r2SCAN meta-GGA run on orthorhombic Cu3AgTiTe4 in I222 finished: volume of the unit cell = 449.1 Å³, number of atoms in the cell = 18
DFT-LDA run on fluorite-type mercury difluoride finished: conventional cell volume (Z = 4) = 162.8 Å³
r2SCAN+rVV10 run on rhombohedral SnZn4Se4Te in R3m finished: unit-cell volume (hexagonal axes, 30 atoms) = 786.7 Å³, volume per atom = 26.22 Å³
HSE06+D3 run on tetragonal RbLiO in P4/nmm finished: unit cell volume (Z = 2) = 82.80 Å³
r2SCAN-L run on tetragonal Co2AuCu in P4/mmm finished: cell volume = 52.19 Å³, number of formula units Z = 1
MS2 run on orthorhombic TiPb2NbO6 in Pmm2 finished: unit cell volume = 129.3 Å³, number of atoms in the cell = 10
r2SCAN meta-GGA run on tetragonal KAcF4 in P4/mmm finished: unit cell volume (Z = 1) = 109.9 Å³
r2SCAN meta-GGA run on triclinic Sn3WO6 in P1 finished: unit cell volume = 439.6 Å³, number of atoms in the cell = 20
DFT-LDA run on orthorhombic TiTaGe2Si2 in F222 finished: unit cell volume (Z = 4) = 348.7 Å³
optB88-vdW run on zinc-blende aluminium nitride finished: unit cell volume (Z = 4) = 84.88 Å³
SevenNet-l3i5 (machine-learned potential) run on tetragonal hafnium(IV) silicate in I-4m2 finished: volume of the unit cell (12 atoms) = 280.6 Å³, volume per atom = 23.38 Å³
DFT-LDA run on rock-salt RbCl in Fm-3m finished: unit-cell volume (Z = 4) = 259.5 Å³
r2SCAN meta-GGA run on cubic NaLiTe in F-43m finished: volume of the conventional unit cell (12 atoms) = 334.0 Å³, volume per atom = 27.83 Å³
DFT (PBEsol) run on cubic MgNiZn2 in Fm-3m finished: unit cell volume = 215.8 Å³, number of atoms in the cell = 16
PBE+D3(BJ) run on monoclinic VPtSe2Te2 in Pm finished: volume of the unit cell (Z = 1) = 131.4 Å³
HSE12s run on Zr4Ti2NbBi in Amm2 finished: conventional cell volume = 338.4 Å³, number of atoms in the cell = 16, volume per atom = 21.15 Å³